Calculated properties

r2SCAN meta-GGA gives As₂Cd₄CsSn in P4/mmm a unit-cell volume (Z = 1) of 231.0 Å³ and a volume per atom of 28.88 Å³.

r²SCAN+U gives LiO₂Ti in I4₁/a a unit-cell volume (Z = 8) of 303.7 Å³.

PET-OMAD-S (machine-learned potential) gives BC2N in Pmm2 a unit-cell volume of 23.36 Å³ and a number of formula units Z of 1.

r2SCAN meta-GGA predicts that AlGa₃S₄Te₂ in Cm has a unit-cell volume of 519.7 Å³, a number of atoms in the cell of 20 and a volume per atom of 25.98 Å³.

SevenNet-l3i5 (machine-learned potential) predicts that corundum O₃V₂ (remark: doubtful: it relaxed to a cell whose proportions differ from the given one's by over 8%) has a unit-cell volume (hexagonal axes, 30 atoms) of 321.9 Å³.

r²SCAN+U predicts that NaNpVCl6 in P-31c has a unit-cell volume (18 atoms) of 479.2 Å³.

r2SCAN meta-GGA predicts that AlPt₂Sc in Pnma has a unit-cell volume of 268.5 Å³, a number of formula units Z of 4 and a volume per atom of 16.78 Å³.

DFT (PBEsol) predicts that Ba₂CdS₄Sr in P2/m has a unit-cell volume (8 atoms) of 217.2 Å³.

HSE06 hybrid DFT gives Cu₄GeSiTe₆ in Cm a unit-cell volume of 640.7 Å³ and a number of formula units Z of 2.

DFT (PBEsol) predicts that GaAl5 in C2/m has a unit-cell volume (12 atoms) of 195.9 Å³.

DFT (PBE) predicts that Ge₃N₈Zr₃ in Imm2 has a unit-cell volume of 350.2 Å³ and a number of formula units Z of 2.

HSE06 hybrid DFT gives AlIrPtTa in R3m (remark: doubtful: it relaxed to a cell whose proportions differ from the given one's by over 8%) a unit-cell volume (hexagonal axes) of 187.5 Å³ and a number of formula units Z of 3.

r²SCAN+rVV10 gives InTe₄Y₂ in C2/m a unit-cell volume (14 atoms) of 471.7 Å³.

r2SCAN meta-GGA gives Ge₂NbS₄Ta in P6̄m2 a unit-cell volume of 156.7 Å³ and a number of atoms in the cell of 8.

SCAN+rVV10 predicts that PtPdTe3Se in Cm has a unit-cell volume (Z = 2) of 273.6 Å³.

DFT (PBEsol) predicts that BaCu₂S₃SeTi in P1 has a unit-cell volume of 180.3 Å³ and a number of formula units Z of 1.